Computed values

Formula; Symmetry; System; measured; Functional; Formation energy from the elements [eV/atom]
Ba2(VO)3(PF6)F12; R32; -; -; HSE06 hybrid DFT; -3.08
Li4Dy3ScS8; R-3m; -; -; r2SCAN meta-GGA; -2.09
Rb2CuCdF6; P4/mmm; -; -; r2SCAN meta-GGA; -2.52
HoSCl; Pmmn; -; -; r²SCAN+rVV10; -2.55
Hf4NiZn; P4/mcc; -; -; r2SCAN meta-GGA; -0.22
orthorhombic SiS2; Ibam; -; formation enthalpy -250.6 kJ/mol (298 K); MACE-MPA-0 (a learned potential that was trained on PBE), at its own relaxed structure and not DFT's; -0.68
Sr2SnS4; P2_1/m; -; -; r²SCAN+rVV10; -1.61
BaCuRu5O11; P6_3mc; -; -; r2SCAN meta-GGA; -1.34
RhZnAl4; I4_1/amd; -; -; r²SCAN+rVV10; -0.39
tetragonal scheelite BiVO4; I4_1/a; -; -; r2SCAN meta-GGA; -2.12
Ni2Mo3O8; P6_3mc; -; -; BEEF-vdW; -1.53
CuAl0.9Sc0.1O2; P63/mmc; random alloy; -; r2SCAN meta-GGA; -2.30